crystal; symmetry; system; functional; remark; result
Co3Ni2Ir2; C2/m; -; r2SCAN meta-GGA; -; "resistivity times mean free path along worst axis 12.0 ×10⁻¹⁶ Ω m²; spin polarisation of current 21 %"
magnesium germanium nitride (010) deposited on silver chloride (110); -; -; r2SCAN+rVV10; -; "work of separation 1.12 J/m²; shortest distance across 2.12 Å; interface dipole -0.749 eV"
Ti2MnIn; Cmmm, orthorhombic; -; HSE06 hybrid DFT; -; theoretical band gap 0.00 eV
ZrAgAl; P-62m, hexagonal; -; GGA-PBEsol; -; bulk modulus 124 GPa
MnSc2CrO6; P21/c, monoclinic; -; r2SCAN+U; -; bulk modulus 181 GPa
Am2O2Cl; P-3m1, trigonal; -; r2SCAN meta-GGA; -; "field gradient Vzz (O) 0.10 ×10²¹ V/m²; field gradient's asymmetry (O) 0.00; quadrupole coupling size (O) 0.059 MHz; highest NQR line (O) 0.018 MHz; field gradient Vzz (Cl) 2.01 ×10²¹ V/m²; field gradient's asymmetry (Cl) 0.00"
C6H8ClCuN2; C2/c; -; r2SCAN+rVV10; -; "bulk over shear modulus 2.57; longitudinal sound speed 3.78 km/s; transverse sound speed 1.91 km/s; mean sound speed 2.15 km/s; Debye temperature 297 K; minimum lattice thermal conductivity 0.92 W/(m K)"
Au2CdSnS4; I-42m; -; GGA-PBEsol; -; lowest optical phonon at the zone centre (negative if imaginary) -29.27 cm⁻¹
K2ZnP4O12; Cc; -; r2SCAN meta-GGA; -; bulk modulus 42 GPa
PbGeSi6; Amm2, orthorhombic; -; HSE06 hybrid DFT; doubtful: the gap is so narrow that the bands may be crossed or inverted; theoretical smallest direct gap 0.507 eV
LaY2Mg; Immm; -; r2SCAN meta-GGA; -; "field gradient Vzz (Mg) -0.30 ×10²¹ V/m²; field gradient's asymmetry (Mg) 0.56; quadrupole coupling size (Mg) 1.43 MHz; highest NQR line (Mg) 0.408 MHz"
Li2PbZrF8; I-4, tetragonal; -; r2SCAN meta-GGA; -; "nearest neighbours (Li–F) 1.90 Å; nearest neighbours (Zr–F) 2.08 Å; nearest neighbours (Pb–F) 2.47 Å"
AgGaGeO4; I-4, tetragonal; -; r2SCAN meta-GGA; -; "vibrational free energy (50 K) 65 meV/atom; vibrational free energy (100 K) 62 meV/atom; vibrational free energy (200 K) 49 meV/atom; vibrational free energy (298 K) 28 meV/atom; vibrational free energy (600 K) -72 meV/atom; vibrational free energy (1000 K) -259 meV/atom"
CsNaTiO3; Cmcm, orthorhombic; bromine-on-oxygen substitution (BrO) (6-fold site), substitution level 1/24; GGA-PBEsol; -; "theoretical widest gap near the Fermi level 2.982 eV; theoretical gap between filled and empty levels 0.343 eV"
SnVO2; R-3m, rhombohedral; -; r2SCAN meta-GGA; -; "shear modulus 55 GPa; Young's modulus 144 GPa"
ruthenium diselenide; Pa-3, cubic; n-type conduction; HSE06+SOC; -; "Seebeck coefficient at 900 K (doping 1e+18 per cm³) -496 μV/K; Seebeck coefficient at 900 K (doping 1e+19 per cm³) -304 μV/K; Seebeck coefficient at 900 K (doping 1e+20 per cm³) -130 μV/K"
Sc3Rh4Al; R-3m, rhombohedral; -; r2SCAN meta-GGA; -; "density 7.60 g/cm³; energy above competing phases 21 meV/atom; cohesive energy 5.78 eV/atom; states at Fermi level 0.18 per eV per atom"
Tl2YPuS4; P2/m, monoclinic; -; r2SCAN+rVV10; -; "field gradient Vzz (Y) 2.00 ×10²¹ V/m²; field gradient's asymmetry (Y) 0.02"
Ba2YNbO6; I4/m; at 300 K; r2SCAN meta-GGA; -; "frequency below which heat is carried (50%) 138 cm-1; frequency below which heat is carried (90%) 305 cm-1"
Ba2YPtO6; Fm-3m; -; r2SCAN meta-GGA; -; "permittivity at 633 nm (ε1) 3.1; permittivity at 633 nm (ε2) 1.2"
Nb2Co2Al; P4/mbm, tetragonal; -; r2SCAN+SOC; -; "orbital moments (spins along c, Co) 0.039 μB; orbital moments (spins along a, Co) 0.039 μB"
K4PdP2S8; P-1, triclinic; -; r2SCAN+rVV10; -; theoretical least direct gap 1.90 eV
Mn6AlSi; P4/mmm, tetragonal; -; r2SCAN meta-GGA; -; "site moments (Al) -0.08 μB; site moments (Si) -0.09 μB"
(100)-oriented Ru2AlSn surface; Fm-3m, cubic; 2 Ru termination above AlSn; r2SCAN meta-GGA; -; work function 4.58 eV